First-principles data

- defect stannite HgIn2Te4: r²SCANh volume of the unit cell 500.6 Å³, number of atoms in the cell 14
- PtSe2Br6 (space group P-1): rVV10 cell volume (Z = 1) 277.8 Å³, volume per atom 30.86 Å³
- Li3Lu6Ag3Mg20S32 (space group R32): r2SCAN conventional cell volume (hexagonal axes, 192 atoms) 3550 Å³
- Sn2S3Te (space group Ima2): MACE-MPA-0 (machine-learned potential) unit cell volume 638.3 Å³, number of formula units Z 4